DFT results

Formula; Symmetry; Theory; Magnetic moment [μB/atom]; observed
spinel FeV2O4; -; RPBE; 0.00; saturation moment per atom 0.151 μB (spinel, 4 K)
LuBiMn2Si2O10; C2; HSE06 hybrid DFT; 0.00; -